Task: estimate the DFT (r2SCAN) result for Ca3TeO6 (R-3).
Answer: shear modulus 51 GPa and Young's modulus 133 GPa

Task: estimate the r²SCAN+rVV10 result for monoclinic InSb2S4F (C2/m).
Answer: bulk modulus 31 GPa

Task: estimate the DFT (r2SCAN) result for monoclinic Ni5As (C2/m).
Answer: nearest neighbours (Ni–As) 2.28 Å

Q: What does r²SCAN+U give for hexagonal FrCrF4 (P-62m)?
A: The largest spin moment within a sphere is 2.35 μB.

Q: What does DFT (r2SCAN) give for Ta6Mo5Pt (Immm)?
A: The states at the Fermi level is 0.45 per eV per atom.

Q: What does DFT (r2SCAN) give for amorphous 51.5In2O3–30.3ZnO–18.2SnO2 (mol%) (remark: a learned potential made the glass)?
A: The static dielectric constant is 16.211.

Task: estimate the DFT (r2SCAN) result for Rb2SnSi3O9 (P63/m).
Answer: electron Frohlich coupling 2.65, electron polaron binding 148 meV, electron polaron mass 0.80 m_e, hole Frohlich coupling 7.05 and mean longitudinal polar phonon 54 meV

Task: estimate the DFT (r2SCAN) result for VCoSi (F-43m) (at 600 K).
Answer: frequency below which heat is carried in 100 nm grains (50%) 183 cm-1 and frequency below which heat is carried in 100 nm grains (90%) 294 cm-1

Q: What does PBEsol+DMFT give for cubic MoPt3 (Pm-3m)?
A: The largest lasting moment of a d shell in the paramagnet is 0.833 μB, the largest instantaneous moment of a d shell is 1.996 μB and the mass enhancement of the quasiparticles is 1.395.

Q: What does DFT (r2SCAN) give for Ca5SnS6 (C2/m)?
A: The highest polar longitudinal frequency is 333 cm-1.

Q: What does r²SCAN+U give for CrVAsO6 (P42nm) (at 600 K)?
A: The median free path (heat carriers) is 34 nm, the median speed (heat carriers) is 4.8 km/s and the median lifetime (heat carriers) is 5.6 ps.

Q: What does r²SCAN+rVV10 give for C4H14F4N2Si (P21/c)?
A: The mean Bader basin volume (N) is 11.0 Å³, the mean Bader basin volume (H) is 5.5 Å³, the mean Bader basin volume (Si) is 2.5 Å³, the mean Bader basin volume (C) is 9.2 Å³ and the mean Bader basin volume (F) is 14.5 Å³.